First-principles data

Experiment gives AlN (hexagonal, P63mc) a density of 3.28 g/cm³ and a cohesive energy of 5.8 eV per atom (atomization energy from thermochemical data at 298 K). With r2SCAN meta-GGA, we obtain for 4H-AlN (P63mc) a crystallographic density Dx of 3.27 g/cc, an E_compound − E_competing phases of 13 meV atom⁻¹ and a cohesive energy of the solid of 5.81 eV atom⁻¹.
With DFT (PBEsol), we obtain for YCuSi (P63/mmc) a crystallographic density Dx of 5.55 g/cc, an E_compound − E_competing phases of -45 meV atom⁻¹ and a total DOS at the Fermi energy of 0.44 per eV per atom.
With r2SCAN meta-GGA, we obtain for monoclinic GeNbSi2C3Sn (Cm) a crystallographic density Dx of 5.119 g/cc, an average distance from each atom to its closest neighbor of 1.989 Å, a lattice parameter along the a axis of 6.195 Å, a unit-cell edge length b of 6.982 Å, a c lattice constant of 5.974 Å and a ∠(a, c) of the conventional cell of 109.0 degrees.
With r2SCAN+rVV10, we obtain for a-Hf20.5Y10.8Al4.7O64.1 (remark: a learned potential made the glass) a dens. of 7.478 g/cc, an E-modulus of 129.403 GPa, an average coordination number of the cations of 6.122, an average bond length of 2.143 Å and a formation energy per atom of -3.715 eV atom⁻¹.